First-principles data

With RPBE, we obtain for manganese phosphorus triselenide (space group No. 148) (remark: it relaxed far from the starting structure; in its own antiferromagnetic order) a magnetic moment of 0.0 μB/atom.

Calculations on MgHg3S4 (space group No. 121) with r2SCAN yield a magnetic moment of 0.0 μB/atom.

With r2SCAN+rVV10, we obtain for CuRu2OI6 (space group No. 71) (remark: the magnetic order is undecided) a magnetic moment of 0.0 μB/atom.

With r2SCAN+U+rVV10, we obtain for RbTiSn2Cl8 (space group No. 2) a magnetic moment of 0.1 μB/atom.

Calculations on Y5Al2Te (space group No. 140) with r2SCAN yield a magnetic moment of 0.4 μB/atom.

With PBEsol, we obtain for MnFePtNi (space group P4mm) (at 12 GPa) (remark: not the ground state; doubtful: the cell's symmetry or starting geometry may have kept it from a lower structure) a magnetic moment of 1.3 μB/atom.

With r2SCAN, we obtain for Na2MgTe2 (space group No. 72) a magnetic moment of 0.0 μB/atom.

With r2SCAN, we obtain for CaRu2Se5 (space group No. 29) a magnetic moment of 0.0 μB/atom.

Calculations on Ir3Te2Se6 (space group R-3) with r2SCAN yield a magnetic moment of 0.0 μB/atom.

Calculations on HfNi3 (space group Pm-3m) (on the lattice of HfIr3) with optB88-vdW yield a magnetic moment of 0.0 μB/atom.

With r2SCANh, we obtain for YInTe2 (space group R-3m) a magnetic moment of 0.0 μB/atom.

Calculations on Pd8IrSe15 (space group No. 1) with r2SCAN+rVV10 yield a magnetic moment of 0.0 μB/atom.

With r2SCAN, we obtain for Na3Y2ScS6 (space group No. 12) a magnetic moment of 0.0 μB/atom.

Calculations on Ti3Nb2Mn7 (space group P-3m1) with r2SCAN (remark: the magnetic order is undecided) yield a magnetic moment of 0.2 μB/atom.

With r2SCAN+U, we obtain for TiRuO4 (space group I41md) a magnetic moment of 0.0 μB/atom.

With LDA+U, we obtain for half-Heusler NdNiBi a magnetic moment of 1.1 μB/atom.

Calculations on Li2CeNpSe4 (space group No. 10) with r2SCAN yield a magnetic moment of 0.6 μB/atom.

Calculations on Cu2MnTiO6 (space group No. 11) with r2SCAN+U yield a magnetic moment of 0.0 μB/atom.

With r2SCAN+rVV10, we obtain for CsRb2RuCl6 (space group No. 166) a magnetic moment of 0.1 μB/atom.

Calculations on LiMn2Te3 (space group No. 44) with r2SCAN yield a magnetic moment of 1.5 μB/atom.

Calculations on VCu (space group No. 57) with r2SCAN yield a magnetic moment of 0.0 μB/atom.

Calculations on Ni5Ag3 (space group No. 65) with PBEsol yield a magnetic moment of 0.3 μB/atom.

With r2SCAN, we obtain for alpha-gallium(III) oxide (space group No. 167) a magnetic moment of 0.0 μB/atom.

Calculations on Ti5Fe3 (space group No. 123) with r2SCAN (remark: the magnetic order is undecided) yield a magnetic moment of 0.1 μB/atom.